Computed values

PBEsol run on CuAu3 in P63/mmc finished: cell volume (8 atoms) = 125.5 Å³
PBE run on molybdenum in Fm3̄m finished: conventional cell volume = 64.17 Å³, number of atoms in the cell = 4
r2SCAN run on LiYPtSn in F-43m finished: cell volume V (Z = 4) = 301.3 Å³
r2SCAN run on Ag₂Eu₃In₉ in Immm finished: unit cell volume = 714.0 Å³, number of atoms in the cell = 28
r2SCAN run on Na4Zn3V3O12Cl in P63 finished: unit cell volume (Z = 2) = 883.2 Å³, volume per atom = 19.20 Å³
r2SCAN run on B2 RuZr finished: unit cell volume = 34.64 Å³, number of atoms in the cell = 2
PBEsol run on AgIr₃Ti₈ in P4/mmm finished: conventional cell volume (12 atoms) = 184.6 Å³
rSCAN run on cubic gallium monophosphide finished: unit cell volume (Z = 4) = 164.3 Å³